Calculated properties

barium gold antimonide (BaAuSb) (P6₃/mmc, No. 194) by r²SCAN + SOC (remark: The undoped crystal's own electrons and holes change the coefficient by 10 μV/K or more up to 10²⁰ per cm³ at 300 K, up to 10²⁰ at 600 K and up to 10²⁰ at 900 K, and the second set's often at heavier doping and lower temperature too. Those values, of which some even have their sign reversed, hang on the overlap, and on giving electrons and holes the same relaxation time. r2SCAN can close a real gap) → undoped conductivity over relaxation time (300 K) 15 ×10¹⁸ per Ω m s, undoped conductivity over relaxation time (600 K) 18 ×10¹⁸ per Ω m s, undoped conductivity over relaxation time (900 K) 22 ×10¹⁸ per Ω m s
Ag2CdSnSe2S2 (Fmm2) by r²SCAN + SOC (remark: The undoped crystal's own electrons and holes change the coefficient by 10 μV/K or more up to 10¹⁹ per cm³ at 600 K and up to 10²⁰ at 900 K, and the second set's often at heavier doping and lower temperature too. Those values, of which some even have their sign reversed, hang on the gap, and on giving electrons and holes the same relaxation time. r2SCAN usually makes a gap too narrow. HSE06 gives these bands a gap of 0.91 eV) → undoped conductivity over relaxation time (300 K) 0.0021 ×10¹⁸ per Ω m s, undoped conductivity over relaxation time (600 K) 0.16 ×10¹⁸ per Ω m s, undoped conductivity over relaxation time (900 K) 0.81 ×10¹⁸ per Ω m s
rhodium indium lead sulfide (Rh₃InPbS₂) (R3̄m, No. 166) by HSE06 + SOC → undoped conductivity over relaxation time (a, 300 K) 81 ×10¹⁸ per Ω m s, undoped conductivity over relaxation time (a, 600 K) 84 ×10¹⁸ per Ω m s, undoped conductivity over relaxation time (a, 900 K) 88 ×10¹⁸ per Ω m s, undoped conductivity over relaxation time (c, 300 K) 35 ×10¹⁸ per Ω m s, undoped conductivity over relaxation time (c, 600 K) 36 ×10¹⁸ per Ω m s, undoped conductivity over relaxation time (c, 900 K) 40 ×10¹⁸ per Ω m s
lead sulfide (Pb₆S₅) (C2/m, No. 12) by HSE06 + SOC → undoped conductivity over relaxation time (best conducting, 300 K) 40 ×10¹⁸ per Ω m s, undoped conductivity over relaxation time (best conducting, 600 K) 52 ×10¹⁸ per Ω m s, undoped conductivity over relaxation time (best conducting, 900 K) 68 ×10¹⁸ per Ω m s, undoped conductivity over relaxation time (second, 300 K) 31 ×10¹⁸ per Ω m s, undoped conductivity over relaxation time (second, 600 K) 37 ×10¹⁸ per Ω m s, undoped conductivity over relaxation time (second, 900 K) 44 ×10¹⁸ per Ω m s